Simulation summary

We ran r²SCAN on Au2Hf3Zr4N6 [R-3m] and found that its unit cell volume (hexagonal axes) is 604.8 Å³, its number of formula units Z is 3 and its volume per atom is 13.44 Å³.
When cation-ordered orthorhombic ZnTiN2 is calculated with r2SCANh, the unit cell volume is 190.6 Å³ and the number of formula units Z is 4.
We ran PBEsol+D3(BJ) on Mg2Ga2Te2Se3 [P-3m1] and found that its unit cell volume is 218.1 Å³ and its number of formula units Z is 1.
When CsCl-type HfRh is calculated with GGA-PBEsol, the unit cell volume (Z = 1) is 33.78 Å³.
When C10H8ClMnN3O2 [P-1] is calculated with r2SCAN+rVV10, the unit cell volume (50 atoms) is 525.0 Å³ and the volume per atom is 10.50 Å³.
When Ga2B2N2SbAs [Cm] is calculated with HSE, the unit cell volume is 220.5 Å³ and the number of atoms in the cell is 16.
When HfZrGeSiO8 [I-4] is calculated with r2SCAN+D3(BJ), the unit cell volume is 240.6 Å³ and the number of atoms in the cell is 24.
When TiFe2Al5 [I4/mmm] is calculated with r²SCAN, the unit cell volume (16 atoms) is 225.9 Å³.
We ran r²SCAN on Hg3(PO4)Cl [P2_13] and found that its unit cell volume (36 atoms) is 581.8 Å³.
When PbTi2SnO6 [R3m] is calculated with r²SCAN, the unit cell volume (hexagonal axes) is 378.0 Å³, the number of atoms in the cell is 30 and the volume per atom is 12.60 Å³.
We ran PET-MAD-S 1.6 (machine-learned potential) on TlZnInCl6 [P312] and found that its unit cell volume (9 atoms) is 262.3 Å³.
When Cs2K2CdP2 [R-3m] is calculated with r2SCAN+rVV10, the unit cell volume (hexagonal axes) is 840.0 Å³ and the number of formula units Z is 3.
We ran GGA-PBE on LiNaO [P4/nmm] and found that its unit cell volume is 63.53 Å³ and its number of formula units Z is 2.
When Cr3Si-type Mo3Pt is calculated with GGA-PBE, the unit cell volume is 125.7 Å³ and the number of formula units Z is 2.
We ran r²SCAN on ZrPt [Pnma] and found that its unit cell volume (8 atoms) is 153.0 Å³.
We ran GFN1-xTB (tight binding) on ordered Sn0.5Si0.5 [Cmc2_1] and found that its unit cell volume is 219.8 Å³ and its number of atoms in the cell is 8.
When ScNbRu4 [F-43m] is calculated with r2SCAN+rVV10, the unit cell volume is 374.6 Å³ and the number of formula units Z is 4.
We ran MEAM (force field) on Cr8Ni [C2/m] and found that its unit cell volume (18 atoms) is 212.8 Å³.
When Ca2BiI [Fd-3m] is calculated with r²SCAN, the unit cell volume (Z = 16) is 2302 Å³.
We ran r²SCAN on CsBaHgSb [F-43m] and found that its unit cell volume (16 atoms) is 644.8 Å³ and its volume per atom is 40.30 Å³.
When BaSrO4 [Amm2] is calculated with GGA-PBEsol, the unit cell volume is 225.1 Å³ and the number of formula units Z is 2.
When SnPb2Si13 [P-42m] is calculated with SG4, the unit cell volume is 360.7 Å³ and the number of formula units Z is 1.
We ran HSE on Ta2TiMoP4 [P3m1] and found that its unit cell volume is 120.8 Å³ and its number of formula units Z is 1.
We ran MACE-MPA-0 (machine-learned potential) on LaNiBN [P4/nmm] and found that its unit cell volume (8 atoms) is 105.5 Å³.